DFT results

When F on O's site in MgMoTeO6 [P21212] (site 4c at 0.22 0.67 0.11) is calculated with r²SCAN+rVV10 with HSE06 band edges, the transition level above valence band (+1/0) is 3.27 eV, the transition level below conduction band (+1/0) is 0.92 eV, the transition level above valence band (0/-1) is 3.49 eV and the transition level below conduction band (0/-1) is 0.70 eV.
When the (100) surface of Mg4LaIr2 [P42/mnm] (4.2 Å film) is calculated with PBEsol, the work function is 3.48 eV.
We ran r2SCAN on Cd2BiLuO6 [#148] and found that its energy of formation is -1.81 eV per atom.
When Ru5Cr [#8] is calculated with r2SCAN, the mean Bader basin volume (Cr) is 9.9 Å³ and the mean Bader basin volume (Ru) is 14.1 Å³.